At the r2SCAN level, Mg3Pd2Ga (Fd-3m) shows an average partial charge on magnesium by Bader partitioning of 1.46 e, an average partial charge on palladium by Bader partitioning of -2.21 e and an average partial charge on gallium by Bader partitioning of 0.04 e.
At the r2SCAN level, Ba2Pd4AuGa3 (P-4m2, no. 115) shows an EFG V_zz (Ba) of 0.40 ×10²¹ V/m², a Ba quadrupolar asymmetry parameter η_Q of 0.61, a modulus of the barium nuclear quadrupole coupling e²Qq/h of 2.28 MHz and a maximum barium nuclear quadrupole resonance (NQR) frequency of 1.21 MHz.
At the r2SCAN level, BaSrMgTaO6 (F-43m, no. 216) shows a 450 nm reflectance of 9 %, a 550 nm reflectance of 6 %, a 633 nm reflectance of 4 % and a 650 nm reflectance of 4 %.
According to r²SCAN+rVV10, RhSbBr6 (C2) has an in-plane m_e* of 2.6 mₑ, an electron DOS mass m_de of 2.2 mₑ, an effective density of states in the conduction band at 300 K of 8.4e+19 cm^-3, an energy difference between the first and second conduction bands of 0.21 eV, an effective mass of holes of 1.9 mₑ and a m_h* (∥ layers) of 1.9 mₑ.
According to r²SCAN+rVV10 with HSE06 band edges, Al vacancy in AgCdAlTe3 (Cm) (in the growth that favours it most) (remark: further charges may be stable) has a formation energy (E_F = E_g/2) of 0.94 eV.
At the MACE-MPA-0 (machine-learned potential) level, a neutral As vacancy (site 1 of 3) in Ga4BAs3Sb2 (R3m) (40-atom cell, from the pure elements) shows an energy of formation of 1.70 eV.
According to r2SCAN, LaRh3Ga2 (P6/mmm, no. 191) has a wavenumber shift per unit pressure of the highest-lying mode of 4.0 cm-1/GPa, a −d ln ω_max/d ln V of 2.15, a minimum mode Grüneisen parameter for frequencies at or above 50 cm-1 of -2.0 and a bulk modulus of 151 GPa.
At the r²SCAN+rVV10 level, Hf2Te3S (C2/m) shows a calculated band gap with SOC of 0.00 eV.
According to r²SCAN+rVV10, Ba2HfTiSe6 (R-3m) has an EFG V_zz (Hf) of -6.21 ×10²¹ V/m², a Hf quadrupolar asymmetry parameter η_Q of 0.00, a modulus of the hafnium nuclear quadrupole coupling e²Qq/h of 506 MHz and a maximum hafnium nuclear quadrupole resonance (NQR) frequency of 108 MHz.
At the r2SCAN level, KBC4O8 (Cmcm, no. 63) shows an effective hole mass parallel to b of 6.7 mₑ, a hole eff. mass (a direction) of 14 mₑ and a hole mass parallel to the c-axis of 15 mₑ.
At the r2SCAN level, a self-trapped electron in Mg6TiO8 (Fm-3m) shows an energy gain upon self-trapping of 0.86 eV, a level depth from the CBM (E_CBM − E) of 1.91 eV and a lattice distortion energy of 1.05 eV.
At the r2SCAN level, SrYGaTe4 (C2/m) shows a mass per unit volume of 4.76 g cm⁻³, an E_hull (compound itself excluded from the hull) of 39 meV atom⁻¹ and an E_coh of 3.85 eV per atom.
According to HSE06+BSE, CsScHgF6 (P312) has a ground-state direct-exciton binding energy of 2.251 eV, a lowest bright exciton energy of 3.149 eV and a n(589 nm) with excitonic effects of 1.598.
At the r2SCAN level, WRhPdPt (P4mm, no. 99) shows a W quadrupolar asymmetry parameter η_Q of 0.00, an EFG V_zz (Rh) of 3.60 ×10²¹ V/m², a Rh quadrupolar asymmetry parameter η_Q of 0.00, an EFG V_zz (Pd) of 1.28 ×10²¹ V/m² and a Pd quadrupolar asymmetry parameter η_Q of 0.00.
According to r²SCAN+D3(BJ), C4H4N8 (P21/c, no. 14) has an electron effective mass of 1.65 mₑ.
According to r2SCAN, Sr3AcRhO6 (R-3c, no. 167) has a NN Rh–O separation of 2.11 Å, a NN Ac–O separation of 2.48 Å and a NN Sr–O separation of 2.60 Å.